Computed values

compound & space group & theory & E_f [eV atom⁻¹] \\
\hline
ScVSi & P-62m & r2SCAN meta-GGA & -0.58 \\